PbSi9 in Imm2, no. 44 / PET-OMAD-S (machine-learned potential) / bulk modulus B0: 78 GPa